Computed values

## Cs3RbZn2Cl8 (space group P-3m1)
r2SCAN+rVV10 results
me*: 0.43 m_e

## RbMnP2S7 (space group No. 5)
r2SCAN+rVV10 results
rubidium electric field gradient (Vzz): 3.61 ×10²¹ V/m²
rubidium electric field gradient (EFG) asymmetry parameter: 0.68
absolute value of the nuclear quadrupole coupling constant of rubidium: 11.7 MHz
highest Rb NQR frequency: 6.26 MHz
manganese electric field gradient (Vzz): 2.33 ×10²¹ V/m²
manganese electric field gradient (EFG) asymmetry parameter: 0.08

## Cu2Ga2Se3Te (space group C2), +3.6% shear strain between [100] and [010]
DFT-r2SCAN results
lowest zone-centre optic mode frequency (negative when imaginary): 62.59 cm-1

## BaYFe4O7 (space group No. 5)
r2SCAN+U results
volume: 13.8 Å3/atom

## Cu2Fe3Nb(PO4)6 (space group P1)
r2SCAN+U shifted to the HSE06 gap results
n (λ = 589 nm, E at 43° to c): 1.78
RI at 589 nm (vibration direction 55° from b): 1.86
589 nm refractive index along an indicatrix axis inclined at 29° to a: 1.91

## Sc3Ag (space group Immm)
DFT-r2SCAN results
imaginary part of the dielectric constant due to interband transitions at 3 eV: 9.0
imaginary part of the dielectric constant due to interband transitions at 5 eV: 3.5

## SrMg5Zn2 (space group No. 71)
DFT-r2SCAN results
absolute value of the nuclear quadrupole coupling constant of zinc: 4.31 MHz
highest Zn NQR frequency: 1.27 MHz

## Fe2NiCu (space group No. 99)
DFT-r2SCAN results
ρλ along the worst axis: 11.1 ×10⁻¹⁶ Ω m²
transport spin polarisation: 64 %

## La2Ni4Al5 (space group No. 69)
DFT-r2SCAN results
Ni–Al nearest-neighbor distance: 2.43 Å
La–Ni nearest-neighbor distance: 3.06 Å

## Fe2P2O7 (space group No. 14), at 300 kelvin
r2SCAN+U results
3rd-order/2nd-order force ratio in percent for thermal displacements with classical statistics: 13

## Sr2ZrSnO6 (space group P21/c)
DFT-r2SCAN results
me*: 0.57 m_e

## Ba3LaIr2O9 (space group No. 194)
DFT-r2SCAN results
iridium site moment: 0.18 μB